When Tm2Ir3Al (P63/mmc) (element: Al) is calculated with r2SCAN, with a core hole, the site-averaged aluminum 2p3/2 XPS binding energy calculated with a core hole is 71.76 eV and the largest Al 2p3/2 core-level shift between any two sites is 0.00 eV.